r2SCAN+rVV10 with HSE06 band edges predicts that a silver vacancy in Ag<sub>2</sub>SnSeS<sub>2</sub> (Cmc2<sub>1</sub>) (in the growth that favours it most) has an E<sub>form</sub> (E<sub>F</sub> at midgap) of 0.65 eV.

r2SCAN+U gives monoclinic magnesium nickel plutonium oxide MgNiPuO₆ (#15) a volume of 11 Å^3/atom.

PET-OMAD-S (machine-learned potential) predicts that In3Al2AsSb4 (R3m) has a volume of 31 Å^3/atom.

r2SCAN+rVV10 gives 12.1Na<sub>2</sub>O-13.5K<sub>2</sub>O-15.9BaO-4.3Al<sub>2</sub>O<sub>3</sub>-54.2P<sub>2</sub>O<sub>5</sub> glass (mol%) (remark: a learned potential made the glass; this method failed its lab check; its conductivities tend to be low) an Allen-Feldman thermal conductivity at 600 K of 0.512 W/m·K.

HSE06 predicts that YAg<sub>3</sub>PdO<sub>4</sub> (Pnma) has a calculated band gap of 2.3 eV.

HSE06 + spin-orbit coupling predicts that holes in LaMg<sub>2</sub>NbN<sub>4</sub> (Pmn2<sub>1</sub>) has a S (600 K, doping 1e+18 cm⁻³) of 736 μV/K, a S (600 K, doping 1e+19 cm⁻³) of 537 μV/K, a S (600 K, doping 1e+20 cm⁻³) of 341 μV/K and a S (600 K, doping 1e+21 cm⁻³) of 162 μV/K.

r²SCAN gives HfZnGaAl (Pmmm) an electrical resistivity along the a axis at 300 K of 6.6 μΩ cm, a 300 K resistivity in the b direction of 7.5 μΩ cm and a resistivity parallel to c at 300 K of 7.1 μΩ cm.

r²SCAN predicts that PtGe<sub>2</sub> (platinum digermanide) (Pnnm) has a signed spin polarisation of the current (majority +, minority −) of 0.00 %, a lowest Drude plasma frequency in any crystal direction of 3.90 eV, a largest principal value of the plasma frequency tensor of 5.00 eV, a resistivity–MFP product of 17.1 10⁻¹⁶ Ω m², a product of bulk resistivity and mean free path along the most favourable axis of 14.0 10⁻¹⁶ Ω m² and a ρλ along the worst axis of 19.9 10⁻¹⁶ Ω m².

PBEsol+DMFT gives CsCl-type ZnMn a largest long-lived d-shell local moment in the paramagnetic state of 3.277 μ_B and a largest equal-time local magnetic moment of any d shell of 3.448 μ_B.

r²SCAN gives a (110)-oriented surface of ZrTa<sub>2</sub>C (Cmmm) (terminated by Zr over Ta) a work function Φ of 3.0 eV.

r²SCAN gives LaRhIn<sub>3</sub> (Pnma) a La-5d N(E<sub>F</sub>) per eV per La atom of 0.78, a La-4f N(E<sub>F</sub>) per eV per La atom of 0.099, a Rh-4d N(E<sub>F</sub>) per eV per Rh atom of 0.53, an In-5s N(E<sub>F</sub>) per eV per In atom of 0.036 and an In-5p N(E<sub>F</sub>) per eV per In atom of 0.32.

r²SCAN gives cubic perovskite cesium strontium trifluoride an E_above_hull of 18 meV/atom, a cohesive energy of the solid of 4.69 eV/atom and a volumetric mass density of 4.26 g cm⁻³.

r2SCAN+rVV10 gives Na2CeSb2S6 (C2/m) an average Bader volume of Na of 9.4 Å3, an average Bader volume of Ce of 18.6 Å3, an average Bader volume of Sb of 19.9 Å3 and an average Bader volume of S of 32.1 Å3.

r²SCAN predicts that La3Sc2S7 (C2/m) has a DOS at the Fermi level of 0.14 per eV per atom.

LDA gives MgCdSeS (I4<sub>1</sub>md) (remark: doubtful) a m<sub>e</sub>* of 0.25 m₀.

HSE06 predicts that C<sub>6</sub>H<sub>6</sub>BBrO<sub>2</sub> (bromobenzeneboronic acid) (P-1) has a calculated band gap of 4.6 eV.

rVV10 gives 2H-tantalum disulphide (+0.5% biaxial strain in the (0001) plane) a N(E) within ~0.2 eV of E<sub>F</sub> of 0.844 states/eV per atom, an E<sub>strain</sub> of 0.850 meV/atom and a half-trace of the in-plane stress tensor (compression negative) of 1.231 GPa.

PBEsol gives RbCuS (Cmcm) a softest optical mode frequency at q = 0 (negative if unstable) of 44.63 1/cm, a mean high-frequency relative permittivity of 3.743 and a direction-averaged n(0) of 1.935.

r²SCAN gives Co8Pt (I4/mmm) a bulk modulus B of 202 GPa.

HSE06 gives Mg4As2O (I4/mmm) a softest optical mode frequency at q = 0 (negative if unstable) of 123.2 1/cm.

PBEsol+DMFT at 600 K with a fixed double counting predicts that Ca<sub>2</sub>La<sub>7</sub>Ni<sub>3</sub>N<sub>9</sub> (C2/m) (double counting: fixed, bands: pbesol, kelvin: 600) has a magnetic-ion character at the poorer band edge in DMFT, set to 0 if gapless or if a wide band determines the gap of 0.00 %.

PBEsol gives a neutral titanium vacancy (3-fold site) in Ti<sub>3</sub>InN<sub>2</sub> (P6<sub>3</sub>/mmc) (48-atom cell) a N(E) within ~0.4 eV of E<sub>F</sub> of 0.478 states/eV per atom.

r²SCAN predicts that an interstitial carbon atom in Al<sub>25</sub>Hf<sub>12.5</sub>O<sub>62.5</sub> glass (at.%) (mean over sites, Fermi level at the valence band's top, against graphite) (remark: the same calculation in HSE06 failed its lab check; a learned potential made the glass) has an E<sub>f</sub> (q = +4) of -3.82 eV, an E<sub>f</sub> (q = +3) of -1.50 eV, an E<sub>f</sub> (q = +2) of -0.68 eV, an E<sub>f</sub> (q = +1) of 2.08 eV, an E<sub>f</sub> (q = 0) of 4.77 eV and an E<sub>f</sub> (q = -1) of 7.50 eV.

SevenNet-l3i5 (machine-learned potential) predicts that PbMg<sub>5</sub>Se<sub>6</sub> (C2/m) has a bulk modulus B of 58 GPa.

PBEsol gives Ga<sub>3</sub>BAs<sub>2</sub>Sb<sub>2</sub> (Pmm2) a volume of 23 Å^3/atom.

HSE06 gives Pd<sub>2</sub>Ga<sub>2</sub>O<sub>7</sub> (C2/m) (temperature: 300) a lattice thermal conductivity along the c axis at 300 K (BTE, HSE06) of 16.21 W/m·K.

r²SCAN gives Zr5Si2Bi2 (Cmce) a Zr 4d orbital occupancy per atom of 3.2, a mean energy of the filled zirconium 4d states measured from the Fermi level of -2.04 eV, a Si 3p orbital occupancy per atom of 2.9, a mean energy of the filled silicon 3p states measured from the Fermi level of -3.24 eV, a Bi 6s orbital occupancy per atom of 1.6 and a mean energy of the filled bismuth 6s states measured from the Fermi level of -11.54 eV.

r²SCAN gives BaMgIrZn<sub>2</sub> (P4/mmm) a ρ × λ (worst axis) of 17.2 ×10⁻¹⁶ Ω m².

r²SCAN gives DyFeAl<sub>4</sub> (P2<sub>1</sub>/m) a bulk modulus B of 92 GPa.

r²SCAN gives Sr<sub>2</sub>CaWN<sub>4</sub> (Pmn2<sub>1</sub>) a calculated band gap of 2.5 eV.

r2SCAN+rVV10 predicts that the interface between RuAl(110) and Li-terminated LiAlO<sub>2</sub>(101) has a film–substrate separation of 2.01 angstrom.

r2SCAN+U predicts that Ba<sub>3</sub>FeRhO<sub>6</sub> (R-3c) (at 600 K) has a phonon thermal conductivity in the a direction inside one 100 nm grain of 1.6 W/m·K, a lattice thermal conductivity along the b axis within a single 100 nm grain of 1.6 W/m·K and a lattice thermal conductivity along the c axis within a single 100 nm grain of 3.4 W/m·K.